Calculated properties

r2SCAN+rVV10 run on SrBi2As2 (R-3m) finished: L* = 74, CIE 1976 a* coordinate = -5, colour coordinate b* = -1, chroma C* = 5
r2SCAN run on Pb4VO5(BO3) (P21/c) finished: E above hull = 0.0 meV atom⁻¹, E_coh per atom = 5.11 eV per atom, D_calc = 7.60 g/cm^3, formation energy E_f calculated with spin–orbit coupling (SOC) = -1.818 eV per atom
r2SCAN run on tetragonal LaC2 (I4/mmm) finished: main component V_zz of the EFG tensor at La = -16.9 ×10²¹ V/m², La quadrupolar asymmetry parameter η_Q = 0.00, unsigned quadrupole coupling constant (QCC) of La = 84.0 MHz, maximum lanthanum nuclear quadrupole resonance (NQR) frequency = 18.0 MHz, main component V_zz of the EFG tensor at C = -6.18 ×10²¹ V/m², C quadrupolar asymmetry parameter η_Q = 0.00
HSE06 run on CaHSBr (11-20) surface (P63mc), t_film = 8.7 Å finished: vertical distance between the film's topmost and bottommost nuclei = 6.978 angstrom, closest atom–atom distance = 1.341 angstrom
r2SCAN run on Pd4GaSn (Pnma) finished: number of electrons in occupied 5s states per Sn atom = 1.3, Sn 5s-band center vs. E_F (occupied states) = -8.01 eV, number of electrons in occupied 5p states per Sn atom = 2.5, Sn 5p-band center vs. E_F (occupied states) = -3.74 eV
r2SCAN run on Ta4BP (P4/mcc) finished: volume-normalised absorption cross-section of a small spherical particle in water over 400–700 nm = 12 μm²/μm³, volume-normalised absorption cross-section of a small spherical particle in water over 700–1350 nm = 4.0 μm²/μm³
r2SCAN+U shifted to the HSE06 gap run on CrGeSbO6 (P42nm) finished: RI (long-wavelength limit) = 2.01, high-frequency dielectric constant = 4.05, refractive index at a wavelength of 589 nm = 2.05, Δn(λ → ∞) = 0.117, Δn at 589 nm = 0.122, Abbe number = 37
HSE06 run on Ba3Ta6Si4O26 (10-10) surface (P-62m), terminated by 2 O over Ba, from the bulk band edges finished: valence band maximum below the vacuum level = 8.47 eV
r2SCAN run on Ca4GaNbO8 (P21/c) finished: E above hull = 17 meV atom⁻¹, E_coh per atom = 5.91 eV per atom, D_calc = 4.00 g/cm^3
r2SCAN-L run on HfTi2CN (Imm2) finished: average volume per atom = 12.7 Å^3/atom
r2SCAN run on KCu(SO4)2 (C2/m) finished: average volume per atom = 13.5 Å^3/atom
r2SCAN+U+rVV10 shifted to the HSE06 gap run on Tl3FeCl5 (I422) finished: n_⊥c (λ = 589 nm) = 2.13, n (E ∥ c, λ = 589 nm) = 2.09